Computed values

| Crystal | Symmetry | System | expt. | Method | Result |
|---|---|---|---|---|---|
| Pb₅MgSeTe₅ | P3m1 | - | - | LAK | hole effective mass (harmonic mean over directions) 0.150 m_e |
| pyrite FeS2 | Pa-3 | - | C44 109.4 GPa (cubic, single crystal) | OFR2 | stiffness matrix element C33 419 GPa; stiffness matrix element C44 118 GPa; stiffness matrix element C66 118 GPa |
| SrCaRhSi | R3m | - | - | r²SCAN+rVV10 | exfoliation energy 49.4 meV/Å^2; energy of exfoliation 181 meV per atom; density of states D(EF) of the free-standing layer 0.75 per eV per atom; ΔV_vac across the monolayer 0.32 eV; net magnetisation M of the isolated layer 0.34 μB per formula unit |
| CH₃Cl | Cmc2₁ | under 3 GPa | - | HSE06+BSE | ground-state direct-exciton binding energy 2.311 eV; n at 589 nm including e–h interaction 1.806 |
| CaUTaO₆ | P-31c | - | - | r²SCAN+U | μ_0M_s 0.090 T |
| BaCuGa(101) surface | Pnma | - | - | r2SCAN meta-GGA | specific surface energy 0.44 J m-2 |
| Gd4Si3S12 | R3c | - | - | HSE06 hybrid DFT | theoretical direct gap Eg^dir 3.08 eV |
| CuSbSe | P2₁3 | - | - | r2SCAN meta-GGA | VRH Poisson's ratio 0.431 |
| ordered KNa₀.₅Li₀.₅S₀.₅Se₀.₅ | Pmm2 | - | - | DFT (PBEsol) | static relative permittivity 10.3 |
| Ca3Y3Ni4Al6O24 | R-3c | - | - | r2SCAN meta-GGA | maximum atomic magnetic moment μ_max 0.88 μB; μ_0M_s 0.03 T; min(E_non-FM) − EFM 16 meV per magnetic atom |
| ScMgRh | I4mm | - | - | r2SCAN meta-GGA | unscreened intraband plasma energy 1.93 eV; minimum unscreened ħω_p over polarizations 1.79 eV; energy of the lowest plasmon mode 11.86 eV; solar absorptance of an opaque sample 44 %; daylight transmittance of a 10 nm film 35 %; width of the hyperbolic frequency range 0.00 eV |
| RbUGeO₅ | C2/c | - | - | r²SCAN+U | rubidium electric field gradient (Vzz) 6.27 ×10²¹ V/m²; rubidium electric field gradient (EFG) asymmetry parameter 0.79; size of the Rb NMR quadrupolar coupling CQ 20.2 MHz; highest Rb NQR frequency 11.1 MHz; germanium electric field gradient (Vzz) -1.55 ×10²¹ V/m²; germanium electric field gradient (EFG) asymmetry parameter 0.66 |
| Tl2Cu3(SeO3)6 | P-1 | - | - | r2SCAN meta-GGA | E_hull 0.0 meV per atom; energy of cohesion 3.64 eV atom⁻¹; crystallographic density Dx 5.38 g/cm³; DFT+SOC formation energy -0.801 eV atom⁻¹ |
| C₆H₆AgN₃O₅ | P-1 | - | - | HSE06 hybrid DFT | theoretical energy band gap 3.14 eV |
| Rb₂LiDyBr₆ | Fm-3m | p-type transport | - | r²SCAN with spin–orbit coupling | Seebeck coefficient S at T = 600 K and doping concentration 1e+18 cm⁻³ 737 uV/K; Seebeck coefficient S at T = 600 K and doping concentration 1e+19 cm⁻³ 538 uV/K; Seebeck coefficient S at T = 600 K and doping concentration 1e+20 cm⁻³ 342 uV/K; Seebeck coefficient S at T = 600 K and doping concentration 1e+21 cm⁻³ 153 uV/K |
| FePt₂Zn | P4/mmm | biaxial ε∥ = -1.2%, (001) plane | - | DFT (PBEsol) | mean biaxial stress (tension positive) -3.243 GPa |